| formula | symmetry | functional | energy by which FM order is favored over the best competing order [meV per magnetic atom] |
|---|---|---|---|
| MnO12V5 | P2/c | r2SCAN+U | 8 |